{"compound": "Ca", "space_group": "Im-3m", "method": "DFT-r2SCAN", "mass per unit volume [g/cc]": 1.54, "energy above the convex hull of competing phases [meV atom⁻¹]": 16, "DOS(EF) [per eV per atom]": 1.51, "expt.": "density = 1.52 g/cm³ (bcc, 753 K)"}
{"compound": "MgGeN2", "space_group": "Cm", "system": "T = 600 K", "method": "DFT-r2SCAN", "frequency ω at which the normalized cumulative κL reaches 50% [1/cm]": 110, "frequency ω at which the normalized cumulative κL reaches 90% [1/cm]": 253}
{"compound": "Ni2Si/Si(001) metal-semiconductor junction, with interfacial Sc", "method": "DFT-r2SCAN", "interfacial energy γ [J/m^2]": 0.60}
{"compound": "Zr8Ti", "space_group": "I4/mmm", "method": "DFT-r2SCAN", "mean imaginary dielectric constant ε₂ due to interband transitions at wavelengths of 800 to 2500 nm": 33}
{"compound": "SrCo2O4", "space_group": "Pmmn", "method": "DFT-HSE06", "calculated band gap [eV]": 4.02}
{"compound": "ScIn3S6", "space_group": "R3", "method": "DFT-r2SCAN", "bulk modulus B [GPa]": 84.2}
{"compound": "clathrate-I Ba4Au3Ge20", "method": "DFT-r2SCAN", "electronic density of states at the Fermi level N(EF) [per eV per atom]": 0.28}
{"compound": "Mo3N", "space_group": "P6322", "method": "TM", "electronic DOS in a window of about ±0.2 eV centered on the Fermi energy [states/eV per atom]": 0.680}